Calculated properties

| formula | symmetry | method | result |
|---|---|---|---|
| AgAu₅Ga₂ | Immm | DFT (r2SCAN) | ΔE_f -0.07 eV per atom |
| Sc₂CS | P6₃/mmc | hybrid DFT (HSE06) | theoretical lowest direct bandgap 1.31 eV; density ρ 3.65 g cm⁻³; ΔE vs. competing phases -68 meV atom⁻¹ |